| Crystal | Symmetry | Functional | Result |
|---|---|---|---|
| GeTi | Pm-3m | PET-OMAD-S (machine-learned potential) | unit-cell volume (2 atoms) 31.30 Å³ |
| hafnium cobalt silicide Hf4CoSi | P4/mcc | r2SCAN meta-GGA | unit cell volume 218.8 Å³; number of atoms in the cell 12 |
| Zn4SnSiO8 | I-4 | r²SCAN+D3(BJ)-ATM | unit cell volume 342.9 Å³; number of formula units Z 2; volume per atom 12.25 Å³ |
| CaSiAsP | I212121 | r2SCAN meta-GGA | cell volume V 366.1 Å³; number of atoms in the cell 16; volume per atom 22.88 Å³ |
| sodium silver chloride NaAg2Cl3 | I4/mmm | GGA-PBEsol | unit cell volume 247.0 Å³; number of atoms in the cell 12; volume per atom 20.59 Å³ |
| calcium copper zinc arsenide Ca4Cu3Zn2As5 | P63/mmc | r2SCAN meta-GGA | cell volume (28 atoms) 564.8 Å³ |
| FrHgSbTe3 | P21/m | r²SCAN+rVV10 | conventional cell volume (12 atoms) 463.8 Å³ |
| Ba3MgNb2O9 | P-3m1 | DFT-LDA | unit cell volume 196.5 Å³; number of formula units Z 1 |
| indium scandium oxide InScO3 | R32 | DFT-LDA | conventional cell volume (hexagonal axes) 357.4 Å³; number of atoms in the cell 30; volume per atom 11.91 Å³ |
| Bi | Im-3m | SCAN | unit-cell volume (2 atoms) 60.58 Å³; volume per atom 30.29 Å³ |
| YNbO4 | P21 | TPSS | volume of the unit cell 146.6 Å³; number of atoms in the cell 12; volume per atom 12.22 Å³ |
| strontium silver phosphide SrAgP | I41md | r2SCAN meta-GGA | volume of the conventional unit cell 284.2 Å³; number of atoms in the cell 12 |